Crystal & Space group & System & Theory & Remark & Result \\
\hline
Sr₃Y(BO₃)₃ & R3̄, no. 148 & - & DFT-r2SCAN & - & energy above hull (E_hull) 7 meV/atom; atomisation energy per atom 6.53 eV atom⁻¹; mass per unit volume 4.23 g cm⁻³ \\
HgCdSeS & R3m, no. 160 & Hg vacancy defect (Vac(Hg)) & DFT-HSE06 & further charges may be stable & (+2/0) thermodynamic transition level above the valence band edge 0.30 eV; (+2/0) thermodynamic transition level below the conduction band edge 0.39 eV; (0/-2) thermodynamic transition level above the valence band edge 0.48 eV; (0/-2) thermodynamic transition level below the conduction band edge 0.21 eV \\
Kr & P63/mmc & at 1 GPa & DFT (LDA) & - & atomic volume 34.0 Å³ per atom \\
orthorhombic perovskite YGaO₃ & - & Zr atom occupying an Y lattice site (Zr(Y)), under the most favorable growth conditions for the defect & r2SCAN with HSE06 band edges & further charges may be stable & energy of formation for net charge +1 with the electron chemical potential at the VBM -2.76 eV; energy of formation for net charge 0 with the electron chemical potential at the VBM 2.28 eV \\
LuInO₃ & P2₁/m, no. 11 & constrained to the LuYO₃ lattice & DFT-PBEsol & without LO-TO splitting & maximum zone-center phonon frequency (no LO-TO splitting) 578 1/cm \\
Ta₃RuSe₈ & Cm, no. 8 & - & HISS & - & D(E) averaged from about 0.4 eV below to about 0.4 eV above EF 0.331 states/eV per atom \\
YF₃(001) covered by Ag(001) & - & - & r2SCAN+rVV10 & - & interfacial distance 2.28 Å \\
SrSi₆N₈(010) (Imm2) on In₄Sn₃O₁₂(001) (P1̄) & - & - & r2SCAN+rVV10 & - & interfacial work of separation 2.79 J/m^2; minimum interfacial distance 1.65 Å; interfacial dipole 0.65 eV \\
MnCr₂GeSe₆ & R3, no. 146 & - & r2SCAN+rVV10 & - & D(E) averaged from about 0.4 eV below to about 0.4 eV above EF 0.344 states/eV per atom; spin polarisation of the electronic states near the Fermi level 39.30 %; largest single-site spin moment (m_max) 4.019 μB \\
MgZnPbSnS4 & P2/m & +2.4% uniaxial strain along [010] & BEEF-vdW & - & atomic volume 22.2 Å³ per atom \\
ordered BaSe₀.₇₅S₀.₂₅ & R3̄m, no. 166 & temperature: 300 K & r2SCAN+rVV10 & - & frequency ω at which the normalized cumulative κL of 100 nm grains reaches 50% 60 1/cm; frequency ω at which the normalized cumulative κL of 100 nm grains reaches 90% 97 1/cm \\
Ti₃Ru₂PtFe₃Al₃ & Imm2, no. 44 & - & DFT-HSE06 & - & D(E) averaged from about 0.4 eV below to about 0.4 eV above EF 0.476 states/eV per atom \\
ZnAc2O4 & I4/mmm & - & DFT-HSE06 & - & calculated VBM–CBM gap 2.41 eV \\
(010) MnTiO₄ surface & Pmn2₁, no. 31 & - & r2SCAN+U & - & E_vac − E_VBM 7.78 eV \\
RuZn3Cd3 & C2/m & - & DFT-PBEsol & - & longitudinal sound speed in the polycrystalline material 4.320 km s⁻¹; speed of sound (shear waves, polycrystal) 2.255 km s⁻¹; Debye temperature from elastic wave velocities 289.6 K \\
Zr₁₂In₂BiPb & Fm3̄, no. 202 & - & PET-MAD-S 1.6 (machine-learned potential) & - & bulk modulus K 92 GPa \\
Mg₃Zn₂Ga₂ & Immm, no. 71 & - & DFT-r2SCAN & - & (ρλ)_max (worst transport axis) 19.5 ×10⁻¹⁶ Ω m² \\
Ba₄NaCuO₆ & C2/m, no. 12 & - & PBEsol+DMFT & - & maximum long-time d-shell magnetic moment in the paramagnetic phase 0.000 μB; largest instantaneous d-shell magnetic moment 0.800 μB \\
In₂ZrF₆ & C2/m, no. 12 & [100] axis strained uniaxially by -2% & DFT-r2SCAN & - & min. optical phonon freq. at Γ (imag. as negative) 10.24 1/cm; zero-frequency electronic refractive index (directional average) 1.792 \\
Ni2Ge & Pnma & (100) surface, ending in Ni over Ni and Ge & DFT-r2SCAN & - & tensile surface stress τ averaged over in-plane directions 2.7 N/m \\
ScHfCuZn & P4mm, no. 99 & - & DFT-r2SCAN & - & average interband dielectric loss factor ε″ over the 800–2500 nm band 25 \\
Mo₅CoPd₃Pt & Pmm2, no. 25 & - & DFT-r2SCAN & - & mass per unit volume 11.91 g cm⁻³; average nearest-neighbor distance 2.641 Å; lattice parameter a 2.701 Å; b lattice parameter 4.037 Å; lattice constant c 13.47 Å; average distance from the Mo site to its 12 nearest neighbors 2.751 Å \\
Cs₂HgMnBr₆ & Fm3̄m, no. 225 & - & DFT-HSE06 & - & calculated VBM–CBM gap 0.86 eV \\
CoGa₂Se₄ & I4̄2m, no. 121 & - & DFT-PBEsol & - & atomic volume 22.8 Å³ per atom \\
Ag₅Sn₂Se₇ & C2, no. 5 & - & r2SCAN+rVV10 & - & DOS(EF) 0.43 per eV per atom \\
ordered ScGa₀.₅Al₁.₅ & Fmmm, no. 69 & - & DFT-r2SCAN & - & spectral width of the hyperbolic regime 0.00 eV; average interband dielectric loss factor ε″ over the 800–2500 nm band 28 \\
LaPdAs₂ & R3̄m, no. 166 & - & DFT-PBEsol & - & calculated VBM–CBM gap 0.00 eV \\
In₄Al₄P₃As₅ & Cm, no. 8 & neutral As antisite on the P site (As(P)) (next to 3 Al and 1 In), 32-atom cell, chemical potentials of the pure elements & vdW-DF2 & doubtful: it includes the strain energy of another functional's geometry & E_f 0.46 eV \\
BiGeSbO₆ & P3̄1c, no. 163 & - & DFT-r2SCAN & - & effective longitudinal optical phonon frequency 57 meV \\
chalcopyrite LiInTe₂ & I4̄2d, no. 122 & CB electrons & HSE06+SOC & - & maximum PF/τ at 300 K 9.8 ×10¹⁰ W/(m K² s); maximum PF/τ at 600 K 29 ×10¹⁰ W/(m K² s); maximum PF/τ at 900 K 46 ×10¹⁰ W/(m K² s) \\
Y₂Al & Pnma, no. 62 & - & OFR2 & doubtful: it includes the strain energy of another functional's geometry & ΔEf -0.34 eV atom⁻¹ \\
Ti₂Cr₃Fe & R3̄m, no. 166 & - & DFT-r2SCAN & - & atomic volume 13.4 Å³ per atom \\